Calculated properties

At the r2SCAN0 level, AlZnPSe (R3m) ((0001) biaxial strain, ε = +0.8%) shows a calculated band gap of 3.82 eV. According to HSE06+D3(BJ), ReVSe4 (Cm) (at 6 gigapascals) has a calculated band gap of 0.00 eV. According to DFT-r2SCAN, RuBe2H6 (C2/m) has a calculated band gap of 3.46 eV. At the OFR2 level, NiCoAs (Pnma) shows a calculated band gap of 0.00 eV. According to DFT-r2SCAN, Sr2CoMnSi2O10 (P21) has a calculated band gap of 0.56 eV. At the vdW-DF-cx level, the (11-20) surface of KPF6 (R-3) (14.6 Å film) shows a calculated band gap of 7.68 eV. According to DFT-HSE06, HfCaTeO6 (P-31c) has a calculated band gap of 4.99 eV. According to DFT-HSE06, CeLa2Cs2S6 (C2/m) has a calculated band gap of 2.54 eV. According to r2SCAN+U, CrNiTeO6 (P-31c) has a calculated band gap of 0.00 eV. At the DFT-HSE06 level, SnIn2I4 (C2/m) shows a calculated band gap of 1.90 eV. At the QSGW level, In3GaP2As2 (Cmm2) shows a calculated band gap of 1.22 eV. According to DFT-HSE06, NpCa2KO6 (R3) has a calculated band gap of 3.25 eV. According to DFT-HSE06, KNaLiVS4 (I-4) (on the lattice of KNaLiVSe4) has a calculated band gap of 2.39 eV. At the DFT-HSE06 level, Au2PtNi (P2/m) shows a calculated band gap of 0.00 eV. At the DFT-HSE06 level, VSI (P2_1/m) shows a calculated band gap of 0.18 eV. According to DFT-r2SCAN, Au4PdMg5 (P4/mmm) has a calculated band gap of 0.00 eV. According to DFT-HSE06, Pd2HfTe3 (P21/m) has a calculated band gap of 0.00 eV. According to GFN1-xTB (tight binding), ordered Si0.5Ge0.5 (P-3m1) (+1.5% (0001) biaxial strain, out-of-plane dimension fixed) has a calculated band gap of 0.00 eV. In the lab, Si0.5Ge0.5 (alloy, amorphous) shows an optical gap of 1.43 eV (film, hydrogenated a-Si,Ge:H, about 50 at.% Ge, magnetron sputtered, Tauc plot). At the rev-vdW-DF2 level, Zr2Mo (P-3m1) (on the lattice of Ta2Mo) shows a calculated band gap of 0.00 eV. According to PBE0, ordered CdSe0.5Te0.5 (I-42d) has a calculated band gap of 2.00 eV. At the DFT-r2SCAN level, Sn2Ge2O7 (P-1) shows a calculated band gap of 2.38 eV. According to BLYP, AlSr3O (Pm-3m) has a calculated band gap of 0.00 eV. According to PBEsol+D3(BJ), ZnSrBaAs2 (Cmc2_1) has a calculated band gap of 0.44 eV. At the PBEsol+DMFT level, Bi2CoLa4 (P2_1/m) shows a calculated band gap of 0.00 eV.